Computed values

PET-OMat-S (machine-learned potential) run on Ac2ZnPb [Fm-3m], lanthanum replacing actinium, 1 in 16 finished: ΔE_sub = -0.13 eV
DFT-PBEsol run on RuO2 [Pa-3], H substituting for O, 1 in 16 finished: ΔE_sub = 2.99 eV
DFT-PBEsol run on manganese sulfide [R-3m], arsenic replacing sulfur, 1 in 14 finished: ΔE_sub = 1.88 eV
DFT (LDA) run on HfZrSe2Te2 [P3m1], I substituting for Se (next to 3 Hf), 1 in 8 (remark: doubtful: it includes the strain energy of another functional's geometry) finished: ΔE_sub = 0.13 eV
PET-OMat-S (machine-learned potential) run on β-silicon nitride [P6_3/m], antimony replacing silicon, 1 in 12 finished: ΔE_sub = 6.38 eV
DFT-PBEsol run on Ru2CoCuAl8 [P4/mmm], palladium replacing ruthenium (next to 8 Al and 2 Co), 1 in 8 (remark: doubtful: it includes the strain energy of another functional's geometry) finished: ΔE_sub = 0.19 eV
MACE-MPA-0 (machine-learned potential) run on ordered LiMg0.75Cd0.25 [R-3m], copper replacing magnesium (8-fold site), 1 in 12 finished: ΔE_sub = 0.33 eV
DFT-PBE run on Ba2ZrTiO6 [Fm-3m], hafnium replacing zirconium, 1 in 4 (remark: doubtful) finished: ΔE_sub = -0.39 eV
DFT-PBEsol run on ordered Sc0.75Al0.25N [R-3m], lead replacing scandium (site 1 of 2), 1 in 12 finished: ΔE_sub = 7.50 eV
rev-vdW-DF2 run on SrInAl2As [P3m1], lead replacing arsenic, 1 in 6 finished: ΔE_sub = 1.01 eV
DFT-PBEsol run on Nb2WCN2 [Amm2], antimony replacing niobium (next to 2 C and 4 N), 1 in 10 finished: ΔE_sub = 5.30 eV
LAK run on HgCd2S2Se [P3m1], indium replacing cadmium (next to 1 S and 3 Se), 1 in 8 (remark: doubtful: it includes the strain energy of another functional's geometry) finished: ΔE_sub = 0.43 eV
r²SCAN+rVV10 run on germanium nitride [I-43d], carbon replacing nitrogen, 1 in 16 (remark: doubtful: it includes the strain energy of another functional's geometry) finished: ΔE_sub = 2.39 eV
DFT-PBEsol run on zinc-blende beryllium selenide [F-43m], antimony replacing selenium, 1 in 27 finished: ΔE_sub = 3.48 eV
DFT-PBEsol run on Ga2Al3 [C2/m], In substituting for Ga, 1 in 12 (remark: doubtful: it includes the strain energy of another functional's geometry) finished: ΔE_sub = 0.47 eV
revTPSS run on AsSbSTe2 [R3m], selenium replacing sulfur, 1 in 7 (remark: doubtful: it includes the strain energy of another functional's geometry) finished: ΔE_sub = -0.15 eV
PBE+D3 run on CuAl7 [C2/m], indium replacing aluminum (site 1 of 4), 1 in 21 (remark: doubtful: it includes the strain energy of another functional's geometry) finished: ΔE_sub = 0.85 eV
PET-OMAD-S+D3(BJ) (machine-learned potential) run on Bi2Sb2SeTe5 [Cm], As substituting for Bi (site 1 of 2), 1 in 6 finished: ΔE_sub = 0.59 eV
vdW-DF-C09 run on InAlSb2 [R3m], Cd substituting for In, 1 in 7 (remark: doubtful: it includes the strain energy of another functional's geometry) finished: ΔE_sub = 0.58 eV
DFT-PBE run on indium monotelluride-II, selenium replacing tellurium, 1 in 16 finished: ΔE_sub = -0.18 eV
SevenNet-l3i5 (machine-learned potential) run on ScBi2AlO6 [R-3], tin replacing bismuth, 1 in 8 finished: ΔE_sub = 0.36 eV
DFT-PBEsol run on Si5C2Ge3 [Cm], In substituting for Si (site 2 of 5), 1 in 15 (remark: doubtful: it includes the strain energy of another functional's geometry) finished: ΔE_sub = -1.18 eV
PW91 run on ordered Mg0.4Zn0.6O [R3m], fluorine replacing oxygen (site 4 of 5), 1 in 15 (remark: doubtful: it includes the strain energy of another functional's geometry) finished: ΔE_sub = 0.07 eV
DFT (LDA) run on Ga2AlNAs2 [Imm2], tellurium replacing arsenic (next to 4 Ga), 1 in 10 (remark: doubtful: it includes the strain energy of another functional's geometry) finished: ΔE_sub = 0.80 eV
DFT-PBEsol run on Y2Se2HI [Pmm2], arsenic replacing selenium (10-fold site), 1 in 8 (remark: doubtful) finished: ΔE_sub = 2.05 eV
DFT-PBEsol run on scheelite lanthanum niobate, zirconium replacing lanthanum, 1 in 4 (remark: doubtful: it includes the strain energy of another functional's geometry) finished: ΔE_sub = 1.72 eV
PET-MAD-S 1.6 (machine-learned potential) run on platinum ditelluride [P-3m1], iodine replacing tellurium, 1 in 18 (remark: doubtful: it includes the strain energy of another functional's geometry) finished: ΔE_sub = 0.41 eV
DFT-PBE run on TaGeSi [P3_212], vanadium replacing tantalum, 1 in 9 finished: ΔE_sub = 0.23 eV
DFT (r2SCAN) run on bixbyite indium oxide, tin replacing indium (site 2 of 2), 1 in 16 (remark: doubtful) finished: ΔE_sub = 0.48 eV
r²SCAN+D4 run on SiPCl [P1], selenium replacing chlorine, 1 in 10 (remark: doubtful: it includes the strain energy of another functional's geometry) finished: ΔE_sub = 1.05 eV
DFT-PBE run on ordered Mg0.25Zn0.75O [R-3m], fluorine replacing oxygen (next to 6 Zn), 1 in 16 finished: ΔE_sub = 0.39 eV
DFT-PBE run on In3La3TlGa2 [P3], cadmium replacing gallium (next to 3 In and 6 La), 1 in 6 finished: ΔE_sub = 0.54 eV